{"formula": "Hg₄SiS₆", "sg": "No. 9", "xc": "r²SCAN", "effective hole mass parallel to a [m_0]": 1.3, "hole effective mass along b [m_0]": 1.6, "hole effective mass m_h* normal to the (001) plane [m_0]": 3.8}
{"formula": "Na₂ZnP₂O₇ (sodium zinc pyrophosphate)", "sg": "No. 136", "xc": "r²SCAN", "m_h (∥ ab) [m_0]": 4.2, "hole effective mass along [001] [m_0]": 1.7}
{"formula": "SrAgSeBr", "sg": "No. 166", "xc": "r2SCAN+rVV10", "m_h (∥ ab) [m_0]": 1.6, "hole effective mass along [001] [m_0]": 16}
{"formula": "LaCuTa₂O₇Cl", "sg": "No. 123", "xc": "r²SCAN", "m_h (∥ ab) [m_0]": 0.82}
{"formula": "Bi2RuO5", "sg": "P21/c", "xc": "r²SCAN", "effective hole mass parallel to a [m_0]": 0.30, "hole effective mass along b [m_0]": 23, "hole effective mass m_h* normal to the (001) plane [m_0]": 44}
{"formula": "Tl₂MnBr₅ (thallium manganese bromide)", "sg": "No. 8", "xc": "r2SCAN+U+rVV10", "valence-band hole effective mass at an angle of 6° to the reciprocal axis c* [m_0]": 0.84, "hole effective mass along b [m_0]": 1.6, "m_h at 6° to [100] [m_0]": 5.9}
{"formula": "SrCd₃Cl₈ (strontium cadmium chloride)", "sg": "No. 166", "xc": "r2SCAN+rVV10", "m_h (∥ ab) [m_0]": 4.3, "hole effective mass along [001] [m_0]": 1.5}
{"formula": "MoTeSe", "sg": "R3m", "xc": "r2SCAN+rVV10", "m_h (∥ ab) [m_0]": 0.95, "hole effective mass along [001] [m_0]": 1.8}
{"formula": "3R-LaCuO₂", "xc": "r²SCAN", "m_h (∥ ab) [m_0]": 6.0, "hole effective mass along [001] [m_0]": 1.9}
{"formula": "La2TiPdAs2O2", "sg": "P-4m2", "xc": "r²SCAN", "m_h (∥ ab) [m_0]": 0.51}
{"formula": "KPb2CrBr8", "sg": "P2/m", "xc": "r2SCAN+U+rVV10", "valence-band hole effective mass at an angle of 13° to the reciprocal axis c* [m_0]": 0.71, "m_h at 13° to [100] [m_0]": 1.6, "hole effective mass along b [m_0]": 5.4}
{"formula": "ordered Cs₀.₅K₁.₅MgSn", "sg": "No. 6", "xc": "r²SCAN", "m_h* at 14° from [10−1] [m_0]": 0.81, "hole effective mass along b [m_0]": 2.2, "m_h* at 17° from [101] [m_0]": 5.4}
{"formula": "Cs₃VCl₇ (cesium vanadium chloride)", "sg": "No. 127", "xc": "r2SCAN+U+rVV10", "m_h (∥ ab) [m_0]": 7.1, "hole effective mass along [001] [m_0]": 2.8}
{"formula": "Sr4CaF10", "sg": "I4/m", "xc": "r²SCAN", "m_h (∥ ab) [m_0]": 4.3, "hole effective mass along [001] [m_0]": 2.9}
{"formula": "Sr₃La(CN₂)₂F₅", "sg": "No. 8", "xc": "r²SCAN", "m_h at 19° to [100] [m_0]": 2.8, "valence-band hole effective mass at an angle of 19° to the reciprocal axis c* [m_0]": 3.3, "hole effective mass along b [m_0]": 5.8}
{"formula": "Cs₃Pb₂PaO₆ (cesium lead protactinium oxide)", "sg": "No. 164", "xc": "r²SCAN", "m_h (∥ ab) [m_0]": 2.1, "hole effective mass along [001] [m_0]": 1.7}